First-principles data

orthorhombic PdF4 [#43] by r2SCAN + SOC (remark: The undoped crystal's own electrons and holes change the coefficient by 10 μV/K or more up to 10¹⁹ per cm³ at 900 K, and the second set's often at heavier doping and lower temperature too. Those values hang on the gap, and on giving electrons and holes the same relaxation time. r2SCAN usually makes a gap too narrow. HSE06 gives these bands a gap of 2.97 eV; The holes are so heavy that they may hop rather than move in bands, which the calculation assumes) → S_undoped(600 K) -232 uV/K, S_undoped(900 K) -168 uV/K
orthorhombic As [#64] by HSE06 + SOC → S_undoped(300 K) -156 uV/K, S_undoped(600 K) -115 uV/K, S_undoped(900 K) -98 uV/K
η-Ta2N3 by r2SCAN + SOC (remark: The undoped crystal's own electrons and holes change the coefficient by 10 μV/K or more up to 10²¹ per cm³ at 300 K, up to 10²¹ at 600 K and up to 10²¹ at 900 K, and the second set's often at heavier doping and lower temperature too. Those values hang on the overlap, and on giving electrons and holes the same relaxation time. r2SCAN can close a real gap. HSE06 gives these bands no gap) → undoped c-axis Seebeck coefficient at 300 K 14 uV/K, undoped c-axis Seebeck coefficient at 600 K 34 uV/K, undoped c-axis Seebeck coefficient at 900 K 53 uV/K
α-GeSe [#62] by r2SCAN + SOC (remark: The undoped crystal's own electrons and holes change the coefficient by 10 μV/K or more up to 10¹⁸ per cm³ at 900 K, and the second set's often at heavier doping and lower temperature too. Those values hang on the gap, and on giving electrons and holes the same relaxation time. r2SCAN usually makes a gap too narrow. HSE06 gives these bands a gap of 1.34 eV) → a-axis Seebeck coefficient αa (undoped, T = 600 K) -717 uV/K, a-axis Seebeck coefficient αa (undoped, T = 900 K) -504 uV/K, intrinsic Seebeck coefficient along the b axis at 600 K -110 uV/K, intrinsic Seebeck coefficient along the b axis at 900 K -55 uV/K, undoped c-axis Seebeck coefficient at 600 K -203 uV/K, undoped c-axis Seebeck coefficient at 900 K -226 uV/K